With r2SCAN+U, we obtain for Y₃VO₆ in R3̄ a phonon contribution to the entropy (T = 50 K) of 9 J/(mol K), a phonon contribution to the entropy (T = 100 K) of 40 J/(mol K), a phonon contribution to the entropy (T = 200 K) of 121 J/(mol K), a phonon contribution to the entropy (T = 298 K) of 193 J/(mol K), a phonon contribution to the entropy (T = 600 K) of 347 J/(mol K) and a phonon contribution to the entropy (T = 1000 K) of 470 J/(mol K).
With DFT-r2SCAN, we obtain for gamma-TiH in P4₂/mmc a convex hull distance ΔE_hull of 0.0 meV atom⁻¹, a cohesive energy of 3.93 eV per atom, a total density of states (TDOS) at E_F of 0.44 per eV per atom, a band-structure Sommerfeld coefficient γ_band of 2.06 mJ/(mol K²) and a mass density of 4.10 g/cm^3.